Calculated properties

TiVO4 (Cmmm) by r2SCAN+U -> pressure coefficient of the band gap dE_g/dP -1.3 meV/GPa, calculated band-gap deformation potential dE_g/d ln V 0.32 eV, calculated direct band gap deformation potential ∂Eg,dir/∂ln V 0.19 eV, logarithmic volume derivative of the magnetic moment 0.55, inverse volume compressibility 248 GPa
Sr3PtGa10O20 (C2/m) by r2SCAN -> pressure coefficient of the band gap dE_g/dP 33.2 meV/GPa, calculated band-gap deformation potential dE_g/d ln V -3.45 eV, calculated direct band gap deformation potential ∂Eg,dir/∂ln V -6.95 eV, inverse volume compressibility 104 GPa
cinnabar (HgS) by r2SCAN+rVV10 -> pressure coefficient of the band gap dE_g/dP -168 meV/GPa, calculated band-gap deformation potential dE_g/d ln V 4.09 eV, calculated direct band gap deformation potential ∂Eg,dir/∂ln V 3.87 eV, inverse volume compressibility 24.3 GPa [expt.: bulk modulus 19.4 GPa (cinnabar, diamond-anvil powder XRD)]
ZnScGaO4 (Imma) by r2SCAN -> pressure coefficient of the band gap dE_g/dP 30.8 meV/GPa, calculated band-gap deformation potential dE_g/d ln V -5.44 eV, calculated direct band gap deformation potential ∂Eg,dir/∂ln V -5.45 eV, inverse volume compressibility 176 GPa
Tb7MnI12 (R-3) by r2SCAN+rVV10 (remark: 4f levels left out; 4f moments left out) -> pressure coefficient of the band gap dE_g/dP -98.3 meV/GPa, calculated band-gap deformation potential dE_g/d ln V 2.16 eV, calculated direct band gap deformation potential ∂Eg,dir/∂ln V 2.23 eV, logarithmic volume derivative of the magnetic moment 0.31, inverse volume compressibility 22.0 GPa
C12H16Br2N2Na2O7S2 (C2) by r2SCAN+rVV10 -> pressure coefficient of the band gap dE_g/dP -106 meV/GPa, calculated band-gap deformation potential dE_g/d ln V 1.19 eV, calculated direct band gap deformation potential ∂Eg,dir/∂ln V 0.97 eV, inverse volume compressibility 11.2 GPa
GaAl3As4 (P-43m) by r2SCAN -> pressure coefficient of the band gap dE_g/dP 45.5 meV/GPa, calculated band-gap deformation potential dE_g/d ln V -3.41 eV, inverse volume compressibility 75.0 GPa
C12H16N4Na (C2/c) by r2SCAN+rVV10 -> pressure coefficient of the band gap dE_g/dP -26.5 meV/GPa, calculated band-gap deformation potential dE_g/d ln V 0.28 eV, calculated direct band gap deformation potential ∂Eg,dir/∂ln V 0.35 eV, inverse volume compressibility 10.7 GPa
Na4P2S6 (C2/m) by r2SCAN -> pressure coefficient of the band gap dE_g/dP 93.3 meV/GPa, calculated band-gap deformation potential dE_g/d ln V -2.17 eV, calculated direct band gap deformation potential ∂Eg,dir/∂ln V -0.39 eV, inverse volume compressibility 23.3 GPa
Cu10Te4S13 (Cm) by r2SCAN -> pressure coefficient of the band gap dE_g/dP 4.0 meV/GPa, calculated band-gap deformation potential dE_g/d ln V -0.17 eV, inverse volume compressibility 43.4 GPa
NaBa3AuO6 (R-3c) by r2SCAN -> pressure coefficient of the band gap dE_g/dP 12.6 meV/GPa, calculated band-gap deformation potential dE_g/d ln V -1.14 eV, calculated direct band gap deformation potential ∂Eg,dir/∂ln V -1.14 eV, inverse volume compressibility 90.6 GPa
Bi2Mo3O10(TeO3)2 (C2/c) by r2SCAN -> pressure coefficient of the band gap dE_g/dP -53.0 meV/GPa, calculated band-gap deformation potential dE_g/d ln V 2.66 eV, calculated direct band gap deformation potential ∂Eg,dir/∂ln V 2.72 eV, inverse volume compressibility 50.3 GPa